First-principles data

Within r2SCAN, Nd₃HoO₆ (R3̄) is found to have a volume of the conventional unit cell (hexagonal axes) of 993.6 Å³, a number of atoms in the cell of 60 and a volume per atom of 16.56 Å³.
Within r2SCAN, Mg₁₄ZnAlO₁₆ (Pmmm) is found to have a unit cell volume (Z = 1) of 302.7 Å³ and a volume per atom of 9.460 Å³.
Ba₃RuFe₂S₉ (P3̄m1) was studied in PBEsol, where its volume of the conventional unit cell equals 303.8 Å³ and its number of atoms in the cell equals 15.
Within r²SCAN+rVV10, Ga₂Al₃O₈ (C2/m) is found to have a unit cell volume (Z = 2) of 250.9 Å³.
C₁₂H₃₂N₂S₉ (C2) was studied in optB88-vdW, where its volume of the conventional unit cell equals 1225 Å³ and its number of formula units Z equals 2.
Within BLYP, SrGe₂ (strontium digermanide) (P3̄m1) is found to have a unit cell volume (Z = 1) of 82.77 Å³.
Within r2SCAN, LaIr2GaGe (P4/nmm) is found to have a unit-cell volume (Z = 2) of 187.4 Å³ and a volume per atom of 18.74 Å³.
Al₄BPAs₄ (Imm2) was studied in GFN1-xTB (tight binding), where its cell volume equals 393.6 Å³ and its number of atoms in the cell equals 20.